DFT results

When n-type conduction in Si(PO4)(OH) [C2/c, monoclinic] is calculated with r2SCAN+SOC, the thermopower at room temperature for a doping level of 1e+18 cm⁻³ is -399 μV/K, the thermopower at room temperature for a doping level of 1e+19 cm⁻³ is -209 μV/K and the thermopower at room temperature for a doping level of 1e+20 cm⁻³ is -66 μV/K.
When Cm5Nb2O12 [C2/m, monoclinic] is calculated with DFT-r2SCAN, the oxygen 2p occupation number per atom is 4.8 and the barycentre of the filled part of the O 2p band referenced to the valence band edge Ev is -4.36 eV.
We ran DFT-r2SCAN on BaSb2B4O12 [C2/c, monoclinic] and found that its barium 5p occupation number per atom is 6.0, its barycentre of the filled part of the Ba 5p band referenced to the valence band edge Ev is -10.00 eV, its antimony 5s occupation number per atom is 0.7, its barycentre of the filled part of the Sb 5s band referenced to the valence band edge Ev is -8.55 eV, its antimony 5p occupation number per atom is 1.1 and its barycentre of the filled part of the Sb 5p band referenced to the valence band edge Ev is -5.15 eV.
We ran DFT-r2SCAN on intermetallic Ti6FeRu5 [Immm, orthorhombic] and found that its perceptual lightness L* is 82, its a* is -1, its b* value is -2 and its chroma (C*ab) is 2.
When BaCu2Te2Se6 [P-1, triclinic] is calculated with r2SCAN+rVV10, the elastic tensor component C11 is 41.9 GPa, the elastic tensor component C12 is 17.6 GPa, the elastic tensor component C13 is 22.2 GPa, the elastic tensor component C22 is 30.2 GPa, the elastic tensor component C23 is 12.3 GPa and the elastic tensor component C33 is 43.6 GPa.
When CaThSi2O7 [C2, monoclinic] is calculated with DFT-r2SCAN, the mean Bader atomic volume of calcium is 12.4 Å^3, the mean Bader atomic volume of thorium is 18.8 Å^3, the mean Bader atomic volume of silicon is 2.8 Å^3 and the mean Bader atomic volume of oxygen is 16.5 Å^3.
When the thulium zinc sulfide Tm2ZnS4 [Pnma, orthorhombic] (at 300 K) is calculated with DFT-r2SCAN, the phonon frequency at which cumulative κ_lat reaches 50% of the total is 32 cm⁻¹ and the phonon frequency at which cumulative κ_lat reaches 90% of the total is 70 cm⁻¹.
When La4Cu2Ag5 [P2/m] is calculated with DFT-r2SCAN, the Cu-site Vzz is 4.95 ×10²¹ V/m², the electric field gradient asymmetry η at the copper nucleus is 0.40, the absolute value of eQV_zz/h at the copper nucleus is 26.3 MHz and the max. NQR freq. (Cu) is 13.5 MHz.
When CsBrCl2 [R-3m] is calculated with DFT-HSE06, the computed Eg^dir is 3.946 eV.
When the sodium gold hydride NaAuH3 [P-1, triclinic] is calculated with r2SCAN+rVV10, the effective mass of holes at 30° to the a-axis is 0.28 m0, the hole effective mass at 11° from [11−1] is 0.90 m0 and the hole effective mass at 14° from [011] is 9.6 m0.
When the titanium aluminum carbide Ti3AlC4 [Pm-3m, cubic] is calculated with DFT-r2SCAN, the elastic tensor component C11 is 479 GPa, the elastic tensor component C12 is 129 GPa and the elastic tensor component C44 is 143 GPa.
We ran r2SCAN+rVV10 on SrCuTe2Se4 [I-42m, tetragonal] and found that its interband imaginary permittivity ε″ at 0.5 eV is 47, its interband imaginary permittivity ε″ at 0.75 eV is 56, its interband imaginary permittivity ε″ at 1 eV is 26, its interband imaginary permittivity ε″ at 1.25 eV is 15, its interband imaginary permittivity ε″ at 1.5 eV is 9.5 and its interband imaginary permittivity ε″ at 2 eV is 7.0.
We ran DFT-r2SCAN on Ag2Ta2O3F6 [P2_12_12_1, orthorhombic] and found that its electron effective mass m* is 12.00 m0.
When diffusion of interstitial Ru in diamond-cubic C (neutral charge state, unpaired electrons: 2) is calculated with RPA+ on HSE06's orbitals (remark: If the spin changes on the way, to 0 unpaired electrons, the barrier in r2SCAN could be as low as 4.01 eV; If the spin changes on the way, to 0 unpaired electrons, the barrier in HSE06 could be as low as 3.85 eV; r2SCAN's value in the smaller cell, where this and the later corrections are taken, differs from the larger cell's by 0.27 eV; The program warned of lost_moment), the migration energy for three-dimensional diffusion is 4.34 eV.
We ran PET-OMAD-S (machine-learned potential) on the cesium sodium sulfide CsNaS [P-6m2, hexagonal] (remark: without LO-TO splitting) and found that its ω_max(Γ) is 243 cm⁻¹.
We ran DFT-HSE06 on F on the O site in Sc2O3 glass (remark: this method failed its lab check; a learned potential made the glass; the carrier often lies away from the defect) and found that its CTL standard deviation across sites, (+1/0), relative to E_VBM is 0.26 eV, its CTL standard deviation across sites, (0/-1), relative to E_VBM is 0.12 eV and its CTL standard deviation across sites, (+1/-1), relative to E_VBM is 0.13 eV.
When MgSc2Ge2 [P4/mbm] is calculated with SevenNet-l3i5 (machine-learned potential), the volume is 19.5 A^3/atom.
When LuTiO3Cl [C2/m, monoclinic] (at 300 K) is calculated with DFT-r2SCAN, the cubic-to-harmonic force ratio in percent at classical thermal displacements is 14, the four-phonon percentage of the total scattering rate of heat-carrying phonons is 6 and the percentage of lattice thermal conductivity from wave-like tunnelling is 10.
We ran DFT-HSE06 on the magnesium gallium vanadium oxide MgGaVO4 [P4_1, tetragonal] and found that its computed electronic band gap is 3.25 eV.
When NdTeCl [P4/nmm, tetragonal] (at 300 K) is calculated with r2SCAN+rVV10, the phonon frequency at which cumulative κ_lat reaches 50% of the total is 69 cm⁻¹ and the phonon frequency at which cumulative κ_lat reaches 90% of the total is 189 cm⁻¹.
We ran HSE06 with r2SCAN's spin-orbit shift on the 2D heterostructure InSe/HfS2 and found that its computed bandgap of HfS2 is 2.01 eV and its computed bandgap of InSe is 2.39 eV.
We ran DFT-r2SCAN on Zr2Ti5Ni2Al [P4/mbm] and found that its ρλ along the worst axis is 48.9 ×10⁻¹⁶ Ω m².
We ran DFT-r2SCAN on the magnesium niobium nitride Mg2NbN3 [C2/m, monoclinic] (remark: has imaginary modes; without LO-TO splitting) and found that its ω_max(Γ) is 706 cm⁻¹.
When n-type conduction in Nb9O21(PO4) [I-4, tetragonal] is calculated with HSE06+SOC, the maximum S²σ/τ at room temperature is 16 ×10¹⁰ W/(m K² s), the maximum S²σ/τ at 600 K is 22 ×10¹⁰ W/(m K² s) and the maximum S²σ/τ at 900 K is 26 ×10¹⁰ W/(m K² s).